First-principles data

Formula  Symmetry  Functional  Remark  Magnetic moment per formula unit [μB]
MgCN2  R-3m  rev-vdW-DF2  -  0.00
NpSb2  Cmce  PBEsol+SOC  other calculations of this phase find no net moment  3.29
BaCu2SnS4  P3121  r²SCAN0  -  0.00
Tc2OsC  P63/mmc  r2SCAN  -  0.00
Sr2YSb3Te8  C2/m  r²SCAN+rVV10  -  0.00
FeMn2Pt  P4/mmm  PBEsol+SOC  doubtful  1.79
MnZn4S5  P3m1  r2SCAN  other calculations of this phase find no net moment  5.0
Tl2SrHfS4  C2/c  r²SCAN+rVV10  -  0.00
Nd3S4  I-43d  r2SCAN  4f moments left out  0.00
InSnAsSe  R3m  HSE06+D3  -  0.00
Co2Au2Se5  P6_3/mmc  r²SCAN+rVV10  -  0.00
Sc3TiCo2  Cmcm  r2SCAN  -  1.88
SrTi2B2O7  R32  r²SCAN0  another spin order may be lower  2.00
Ti7Mn8AlH2  P4/mmm  r2SCAN  the magnetic order is undecided  11.24
VWNi4  Pmmm  r2SCAN  -  0.00
Cs3VTe4  Pnma  r²SCAN+rVV10  -  0.00
TbNi4Sn  F-43m  r2SCAN  4f moments left out  0.00
Li3MgNi4O8  R-3m  PBE+U  -  4.99
RbYSe2  R-3m  r2SCAN  -  0.00
CrFe2  I4/mmm  r2SCAN  -  3.9
SrLuScO4  Cmc2_1  r2SCAN  -  0.00
LaCo2GeSi  I4mm  r2SCAN  -  0.00
Na4PbO4  P-1  r2SCAN  -  0.00
Fe3PtNi4  P-1  HSE06  another spin order may be lower  12.65
Fe3Ge  Pm-3m  LDA  -  5.96
Fe5Al3  Im-3m  HSE06  -  12.86
ZrGeTe4  Cmc2_1  vdW-DF3-opt2  -  0.00
LuScCr4Si4  P4/mmm  PBEsol  -  0.00
MnCrCl4  P2_12_12  r²SCAN+U  -  0.00
Sn2As5  C2/m  r2SCAN  -  0.00
NiSbO2  C222_1  LDA  other calculations of this phase find no net moment  1.01
TcRuOs7C  P3m1  r2SCAN  -  0.00